intermetallic NiIrZn$_{2}$ (Fm$\bar{3}$m) (compare: structure) was studied in PBE against the same structure, where its E$_{PBE}$ − E$_{PBE}$(lower structure in the trial's report) equals 13 meV atom⁻¹.